First-principles data

DFT (PBEsol) gives NbMoNiAl in F-43m a unit-cell volume of 231.2 Å³ and a number of atoms in the cell of 16.